Computed values

According to r2SCAN with spin–orbit coupling, p-type carriers in InMo3Se3 (space group P6_3/m, #176) (remark: The undoped crystal's own electrons and holes change the coefficient by 10 μV/K or more up to 10²⁰ per cm³ at 300 K, up to 10²⁰ at 600 K and up to 10²⁰ at 900 K, and the second set's often at heavier doping and lower temperature too. Those values, of which some even have their sign reversed, hang on the overlap, and on giving electrons and holes the same relaxation time. r2SCAN can close a real gap. HSE06 gives these bands no gap) has a Seebeck coefficient at 300 K and a carrier concentration of 1e+21 cm⁻³ of -13 uV/K. According to HSE06 with spin–orbit coupling, p-type carriers in barium pyrovanadate (Ba2V2O7) (space group C2/m, #12) has a Seebeck coefficient at 300 K and a carrier concentration of 1e+18 cm⁻³ of 680 uV/K, a Seebeck coefficient at 300 K and a carrier concentration of 1e+19 cm⁻³ of 482 uV/K, a Seebeck coefficient at 300 K and a carrier concentration of 1e+20 cm⁻³ of 290 uV/K and a Seebeck coefficient at 300 K and a carrier concentration of 1e+21 cm⁻³ of 127 uV/K. According to r2SCAN with spin–orbit coupling, p-type carriers in lithium chromate (Li2CrO4) (space group R-3, #148) (remark: The holes are so heavy that they may hop rather than move in bands, which the calculation assumes) has a Seebeck coefficient at 300 K and a carrier concentration of 1e+18 cm⁻³ of 768 uV/K, a Seebeck coefficient at 300 K and a carrier concentration of 1e+19 cm⁻³ of 570 uV/K, a Seebeck coefficient at 300 K and a carrier concentration of 1e+20 cm⁻³ of 372 uV/K and a Seebeck coefficient at 300 K and a carrier concentration of 1e+21 cm⁻³ of 181 uV/K. At the HSE06 with spin–orbit coupling level, p-type carriers in ZnAl4O7 (space group C2/c, #15) (remark: The holes are so heavy that they may hop rather than move in bands, which the calculation assumes) shows a Seebeck coefficient at 300 K and a carrier concentration of 1e+18 cm⁻³ of 713 uV/K.